{"formula": "Mg2SeS", "sg": "R-3m", "xc": "r2SCAN", "Fröhlich effective mass for holes [m_0]": 0.90, "m_e* (Fröhlich model) [m_0]": 0.33}
{"formula": "calcite-type scandium orthoborate", "xc": "r2SCAN", "Fröhlich effective mass for holes [m_0]": 3.1, "m_e* (Fröhlich model) [m_0]": 1.6}
{"formula": "BeSnP2", "sg": "I-42d", "xc": "r2SCAN", "Fröhlich effective mass for holes [m_0]": 0.38, "m_e* (Fröhlich model) [m_0]": 0.42}
{"formula": "Sr3Al2As4", "sg": "C2/c", "xc": "r2SCAN", "Fröhlich effective mass for holes [m_0]": 0.42, "m_e* (Fröhlich model) [m_0]": 0.78}